Calculated properties

## ordered Sc0.25In0.75N (No. 8)
r²SCAN results
volume: 15.3 Å³ per atom

## ZnTiZrHf (No. 99)
r²SCAN results
volume: 19.2 Å³ per atom

## IrCeSi3 (No. 107)
GGA-PBEsol results
volume: 17.1 Å³ per atom

## TaFe2 (Fd-3m)
PET-OMat-S (machine-learned potential) results
volume: 13.1 Å³ per atom

## CaSnBr4 (C2/m)
DFT-LDA results
volume: 30.7 Å³ per atom

## Al7Zn4Ca3 (No. 12)
r²SCAN results
volume: 19.1 Å³ per atom

## NiLaAs2 (No. 119)
r²SCAN results
volume: 20.5 Å³ per atom

## Pt5GeP (No. 123)
r²SCAN results
volume: 15.3 Å³ per atom

## Eu2CBi (No. 9)
r2SCAN+rVV10 results
volume: 26.7 Å³ per atom

## Ga4InRhY (No. 123)
r²SCAN results
volume: 18.9 Å³ per atom

## NpI2Br (No. 12)
r2SCAN+rVV10 results
volume: 42.0 Å³ per atom

## Cd3AsI3 (No. 62)
r2SCAN+rVV10 results
volume: 33.6 Å³ per atom